Calculated properties

PdAuSi4 [P4/mmm, No. 123] was studied in r²SCAN, where its volume of the unit cell (Z = 1) equals 102.4 Å³.
AgInSiSe4 [I-4, No. 82] was studied in r2SCAN+rVV10, where its volume of the unit cell equals 355.7 Å³, its number of atoms in the cell equals 14 and its volume per atom equals 25.41 Å³.
Within r²SCAN, hexagonal ReB2 [P6_3/mmc, No. 194] is found to have a volume of the unit cell (Z = 2) of 54.45 Å³.
GaAl4N2P3 [I-4m2] was studied in GGA-PBEsol, where its volume of the unit cell (20 atoms) equals 313.7 Å³ and its volume per atom equals 15.68 Å³.